Computed values

| Crystal | Space group | Theory | Result |
|---|---|---|---|
| Ba2Zn3Ga4Ge | #115 | DFT (r2SCAN) | magnitude of CQ(Ge) 39.5 MHz; highest Ge NQR frequency 6.58 MHz |
| C24H18CuN2O8 | #2 | r2SCAN+rVV10 | magnitude of CQ(Cu) 47.3 MHz; highest Cu NQR frequency 24.0 MHz |
| YRhGe | #62 | DFT (r2SCAN) | magnitude of CQ(Ge) 17.4 MHz; highest Ge NQR frequency 2.84 MHz |
| TiNiPtGa | #119 | DFT (r2SCAN) | magnitude of CQ(Ni) 16.8 MHz; highest Ni NQR frequency 8.39 MHz; principal component of the electric field gradient at the gallium site 4.15 ×10²¹ V/m²; ηQ(Ga) 0.00; magnitude of CQ(Ga) 17.2 MHz; highest Ga NQR frequency 8.58 MHz |
| Ca2EuIrO6 | #148 | DFT (r2SCAN) | magnitude of CQ(O) 4.43 MHz; highest O NQR frequency 1.32 MHz |
| La2Pt2Al | C2/c | DFT (r2SCAN) | magnitude of CQ(Al) 3.22 MHz; highest Al NQR frequency 0.963 MHz |
| La2Mg15In2 | #166 | DFT (r2SCAN) | magnitude of CQ(In) 59.2 MHz; highest In NQR frequency 9.87 MHz |
| Zr2Co3Cu | #194 | DFT (r2SCAN) | magnitude of CQ(Co) 15.8 MHz; highest Co NQR frequency 3.38 MHz; principal component of the electric field gradient at the copper site -3.98 ×10²¹ V/m²; ηQ(Cu) 0.00; magnitude of CQ(Cu) 21.2 MHz; highest Cu NQR frequency 10.6 MHz |
| PaNI | #166 | r2SCAN+rVV10 | magnitude of CQ(I) 142 MHz; highest I NQR frequency 42.6 MHz |
| brownmillerite Ca2MnGaO5 | #46 | r2SCAN+U | magnitude of CQ(Mn) 9.34 MHz; highest Mn NQR frequency 2.80 MHz; principal component of the electric field gradient at the gallium site -7.72 ×10²¹ V/m²; ηQ(Ga) 0.31; magnitude of CQ(Ga) 31.9 MHz; highest Ga NQR frequency 16.2 MHz |
| PrPdGa | #62 | DFT (r2SCAN) | magnitude of CQ(Ga) 19.9 MHz; highest Ga NQR frequency 10.3 MHz |
| Y3AgGa3Ge2 | #189 | DFT (r2SCAN) | magnitude of CQ(Ga) 19.6 MHz; highest Ga NQR frequency 9.89 MHz; principal component of the electric field gradient at the germanium site -11.5 ×10²¹ V/m²; ηQ(Ge) 0.00; magnitude of CQ(Ge) 54.3 MHz; highest Ge NQR frequency 9.05 MHz |
| MgPd14In | #123 | DFT (r2SCAN) | magnitude of CQ(In) 9.53 MHz; highest In NQR frequency 1.59 MHz |
| MgGa2Sn | #123 | DFT (r2SCAN) | magnitude of CQ(Ga) 10.0 MHz; highest Ga NQR frequency 5.20 MHz; principal component of the electric field gradient at the tin site 4.29 ×10²¹ V/m²; ηQ(Sn) 0.00 |
| Zr3NiIr2Zn2Al | Amm2 | DFT (r2SCAN) | magnitude of CQ(Zn) 4.91 MHz; highest Zn NQR frequency 1.43 MHz; principal component of the electric field gradient at the aluminum site 0.43 ×10²¹ V/m²; ηQ(Al) 0.38; magnitude of CQ(Al) 1.53 MHz; highest Al NQR frequency 0.448 MHz |
| ScTiSi | #189 | DFT (r2SCAN) | magnitude of CQ(Ti) 14.3 MHz; highest Ti NQR frequency 3.05 MHz |
| LaRhSbO6 | #149 | DFT (r2SCAN) | magnitude of CQ(O) 6.00 MHz; highest O NQR frequency 1.70 MHz |
| KSrUBr6 | #163 | r2SCAN+U | magnitude of CQ(Sr) 9.52 MHz; highest Sr NQR frequency 1.59 MHz; principal component of the electric field gradient at the bromine site -7.46 ×10²¹ V/m²; ηQ(Br) 0.60; magnitude of CQ(Br) 55.7 MHz; highest Br NQR frequency 29.5 MHz |
| Tl2CeI4Br2 | #12 | r2SCAN+rVV10 | magnitude of CQ(I) 128 MHz; highest I NQR frequency 38.0 MHz; principal component of the electric field gradient at the bromine site 3.93 ×10²¹ V/m²; ηQ(Br) 0.37; magnitude of CQ(Br) 29.3 MHz; highest Br NQR frequency 15.0 MHz |
| CsLu2F7 | #65 | DFT (r2SCAN) | magnitude of CQ(Lu) 606 MHz; highest Lu NQR frequency 117 MHz |
| ScH2Cl3 | #194 | r2SCAN+rVV10 | magnitude of CQ(H) 0.225 MHz; highest H NQR frequency 0.169 MHz; principal component of the electric field gradient at the chlorine site -6.98 ×10²¹ V/m²; ηQ(Cl) 0.11; magnitude of CQ(Cl) 13.8 MHz; highest Cl NQR frequency 6.91 MHz |
| Cs2Cu(CO3)2 | #43 | r2SCAN+U | magnitude of CQ(Cu) 56.1 MHz; highest Cu NQR frequency 28.2 MHz; principal component of the electric field gradient at the carbon site 2.84 ×10²¹ V/m²; ηQ(C) 0.34 |
| CaLaSb4 | #65 | r2SCAN+rVV10 | magnitude of CQ(La) 37.7 MHz; highest La NQR frequency 8.07 MHz; principal component of the electric field gradient at the antimony site -41.4 ×10²¹ V/m²; ηQ(Sb) 0.05; magnitude of CQ(Sb) 543 MHz; highest Sb NQR frequency 163 MHz |
| Sc6HfIn | P4/mmm | DFT (r2SCAN) | magnitude of CQ(In) 122 MHz; highest In NQR frequency 20.3 MHz |